At the r²SCAN linear response level, CrPaTcO6 (P312) (transition: Néel) shows a θCW (linear response) of -317 K and a spin-wave bandwidth (linear response) of 60 meV.
At the r²SCAN linear response level, CdI2-type TiCl2 (P-3m1) shows a θCW (linear response) of -196 K.
At the r²SCAN linear response level, CoMnS2 (Pna21) (transition: Curie) shows a θCW (linear response) of -938 K, a spin-wave bandwidth (linear response) of 134 meV and a spin wave stiffness coefficient calculated by the linear-response method of 612 meV Å².
Experimentally, FeTaO4 (P42/mnm) has a Curie-Weiss temperature of -456 K. According to r²SCAN+U linear response, iron(III) tantalate (I41md) (transition: Néel) has a θCW (linear response) of -434 K.